Calculated properties

Crystal, Symmetry, Functional, Convex hull distance ΔE_hull [meV per atom], Cohesive energy of the solid [eV per atom], N(E_F) [per eV per atom], Bare electronic specific heat coefficient γ [mJ/(mol K²)], ρ [g/cc], ΔH_f (incl. SOC) [eV per atom]
PaSc2Na3Te6, "C2/m, monoclinic", r2SCAN+rVV10, 20, 4.09, 0.55, 15.6, 5.40, -1.272
Pu3O4Te, "P4/mmm, tetragonal", DFT (r2SCAN), 0.0, 6.10, 0.77, 14.56, 10.87, -3.197